Calculated properties

CaLaAg₄Ge₄ in C2/m by PET-OMAD-S (machine-learned potential) → cell volume V 400.2 Å³, number of atoms in the cell 20
Ca₃BrCl₂F₃ in C2/m by PBE → cell volume V 753.8 Å³, number of atoms in the cell 36
U₂Fe₂Sn in P4/mbm by r2SCAN → cell volume V (10 atoms) 190.6 Å³
Sc₂CuC₂ in C2/m by r2SCAN → cell volume V (Z = 4) 275.7 Å³, volume per atom 13.78 Å³
Sr₂CoIrO₆ in C2/m by r2SCAN+U → cell volume V 500.8 Å³, number of atoms in the cell 40
CaGd₇Al₇SiO₂₄ in P1 by r2SCAN → cell volume V 409.2 Å³, number of atoms in the cell 40, volume per atom 10.23 Å³
double perovskite barium ytterbium niobate by r2SCAN → cell volume V 592.8 Å³, number of atoms in the cell 40
Ni₂FeCl₆ in P-31m by PBE → cell volume V (Z = 1) 217.3 Å³
Sc₄AuC₂ in Cmcm by r2SCAN → cell volume V (28 atoms) 465.1 Å³, volume per atom 16.61 Å³
Rb₂CuNbTe₄ in Fddd by r2SCAN+rVV10 → cell volume V (64 atoms) 2312 Å³
Zn₃AsBr₂Cl in Pm by r2SCAN → cell volume V 190.3 Å³, number of atoms in the cell 7
Ni₃Fe₂Co in Amm2 by PET-OMat-S (machine-learned potential) → cell volume V (12 atoms) 132.7 Å³, volume per atom 11.06 Å³
CdAt₂ in I-42d by PET-MAD-S 1.6 (machine-learned potential) → cell volume V 524.9 Å³, number of formula units Z 4, volume per atom 43.74 Å³
K₂AmF₇ in C2/c by r2SCAN → cell volume V (Z = 4) 593.2 Å³
Ca₂CdBi₂ in Pm by r2SCAN → cell volume V 1407 Å³, number of formula units Z 9
Ba₄Se₃S₅ in P1 by LDA → cell volume V 343.5 Å³, number of formula units Z 1